We ran r2SCAN on tetragonal Mg₃Pd₂Zn in P4/mmm and found that its rigidity modulus is 35.0 GPa, its elastic modulus is 92.1 GPa, its Poisson ratio (ν) is 0.32, its volumetric mass density is 6.00 g cm⁻³, its inverse volume compressibility is 83.1 GPa and its universal anisotropic index is 3.3.
When tetragonal ScMnNiP₂ in I4̄m2 is calculated with r2SCAN, the rigidity modulus is 62.6 GPa, the elastic modulus is 162 GPa, the Poisson ratio (ν) is 0.30, the volumetric mass density is 5.41 g cm⁻³, the inverse volume compressibility is 134 GPa and the universal anisotropic index is 0.12.
We ran r2SCAN on triclinic Ta₄Nb₇ in P1̄ and found that its rigidity modulus is 44.7 GPa, its elastic modulus is 124 GPa, its Poisson ratio (ν) is 0.39, its volumetric mass density is 11.5 g cm⁻³, its inverse volume compressibility is 185 GPa and its universal anisotropic index is 0.33.
When orthorhombic BaLaCuTe₃ in Cmcm is calculated with r²SCAN+rVV10, the rigidity modulus is 13.1 GPa, the elastic modulus is 35.2 GPa, the Poisson ratio (ν) is 0.34, the volumetric mass density is 6.04 g cm⁻³, the inverse volume compressibility is 37.4 GPa and the universal anisotropic index is 10.
We ran r2SCAN on tetragonal La₂Co₃RuP₄ in P4̄m2 and found that its rigidity modulus is 91.7 GPa, its elastic modulus is 230 GPa, its Poisson ratio (ν) is 0.25, its volumetric mass density is 7.35 g cm⁻³, its inverse volume compressibility is 155 GPa and its universal anisotropic index is 0.18.
When triclinic Na₅Co₃F₁₂ in P1̄ is calculated with r²SCAN+U, the rigidity modulus is 24 GPa and the elastic modulus is 63 GPa.
We ran r2SCAN on Nb6Mo5Pd in Immm and found that its rigidity modulus is 86.3 GPa, its elastic modulus is 229 GPa, its Poisson ratio (ν) is 0.33, its volumetric mass density is 9.50 g cm⁻³, its inverse volume compressibility is 220 GPa and its universal anisotropic index is 0.45.
When tetragonal Tl₅Se₂Br in I4/mcm is calculated with r²SCAN+rVV10, the rigidity modulus is 13.5 GPa, the elastic modulus is 34.8 GPa, the Poisson ratio (ν) is 0.29, the volumetric mass density is 8.71 g cm⁻³, the inverse volume compressibility is 27.6 GPa and the universal anisotropic index is 0.11.
We ran r2SCAN on trigonal BaSrMg₂In₂ in P3̄m1 and found that its rigidity modulus is 22.0 GPa, its elastic modulus is 52.9 GPa, its Poisson ratio (ν) is 0.20, its volumetric mass density is 4.23 g cm⁻³, its inverse volume compressibility is 28.5 GPa and its universal anisotropic index is 0.52.
When tetragonal TlCuFe₂Se₂S₂ in I4̄m2 is calculated with r2SCAN, the rigidity modulus is 20 GPa and the elastic modulus is 53 GPa.
We ran r2SCAN on rhombohedral YInSe₂ in R3̄m and found that its rigidity modulus is 24 GPa and its elastic modulus is 60 GPa.
We ran r2SCAN on orthorhombic V₁₂FeGe₃ in Pmmm and found that its rigidity modulus is 87 GPa.